{"compound": "Ta5Ge", "space_group": "I-4, no. 82", "method": "r²SCAN", "magnetic moment per formula unit [μB]": 0.00}
{"compound": "CrNb2CN2", "space_group": "I4/mmm, no. 139", "method": "PBEsol+SOC", "remark": "another spin order may be lower", "magnetic moment per formula unit [μB]": 1.73}
{"compound": "Zr5Ga2Sb2", "space_group": "Cmce, no. 64", "method": "r²SCAN", "magnetic moment per formula unit [μB]": 0.00}
{"compound": "Ni3RhSi4", "space_group": "Pm, no. 6", "method": "r²SCAN", "magnetic moment per formula unit [μB]": 0.00}
{"compound": "CaGeN2", "space_group": "I-42d, no. 122", "method": "r²SCANh", "magnetic moment per formula unit [μB]": 0.00}
{"compound": "Mn2Ga3", "space_group": "P-3m1, no. 164", "method": "v2-sregTM", "magnetic moment per formula unit [μB]": 3.67}
{"compound": "K2Mg3S4", "space_group": "P2/c, no. 13", "method": "r²SCAN", "magnetic moment per formula unit [μB]": 0.00}
{"compound": "GdOs3O9", "space_group": "P2_1/m, no. 11", "method": "r²SCAN", "magnetic moment per formula unit [μB]": 0.00}
{"compound": "RuCoNi", "space_group": "C2/m, no. 12", "method": "HSE06", "remark": "another spin order may be lower", "magnetic moment per formula unit [μB]": 4.55}
{"compound": "CsRbFe2Te4", "space_group": "P2/c", "method": "r²SCAN+rVV10", "magnetic moment per formula unit [μB]": 0.00}
{"compound": "MoMn5", "space_group": "C2/m, no. 12", "method": "vdW-DF-cx", "remark": "another spin order may be lower", "magnetic moment per formula unit [μB]": 4.70}
{"compound": "Ru3Ir2Co", "space_group": "P-3m1", "method": "PBEsol", "remark": "another spin order may be lower", "magnetic moment per formula unit [μB]": 1.27}